Simulation summary

formula; symmetry; theory; result
Pt5AlSb; P4/mmm; r²SCAN; density of states at the Fermi energy including spin-orbit interaction 0.18 per eV per atom
orthorhombic Ag6AuSn; Pmm2; r²SCAN; density of states at the Fermi energy including spin-orbit interaction 0.27 per eV per atom
tetragonal SrAuZn3; I4mm; r²SCAN; density of states at the Fermi energy including spin-orbit interaction 0.50 per eV per atom
monoclinic Ag2In6Sn; C2/m; r²SCAN; density of states at the Fermi energy including spin-orbit interaction 0.37 per eV per atom
orthorhombic ScTi2Sb; Cmcm; r²SCAN; density of states at the Fermi energy including spin-orbit interaction 0.86 per eV per atom
tetragonal HfTiN2; P4/mmm; r²SCAN; "density of states at the Fermi energy including spin-orbit interaction 0.40 per eV per atom; atomization energy per atom with SOC 6.94 eV/atom"
monoclinic Ti2RhPt6; C2/m; r²SCAN; "density of states at the Fermi energy including spin-orbit interaction 0.71 per eV per atom; atomization energy per atom with SOC 5.79 eV/atom"
tetragonal V2Ir2Pd; P4/mbm; r²SCAN; density of states at the Fermi energy including spin-orbit interaction 0.76 per eV per atom
monoclinic Au5In2Al; Cm; r²SCAN; density of states at the Fermi energy including spin-orbit interaction 0.31 per eV per atom
Sr2GdIrO6; P21/c; r²SCAN; density of states at the Fermi energy including spin-orbit interaction 0.23 per eV per atom
orthorhombic Sr2IrO3; Immm; r²SCAN; density of states at the Fermi energy including spin-orbit interaction 0.31 per eV per atom
monoclinic Mg4Ir2B3; C2/m; r²SCAN; "density of states at the Fermi energy including spin-orbit interaction 0.28 per eV per atom; atomization energy per atom with SOC 4.64 eV/atom"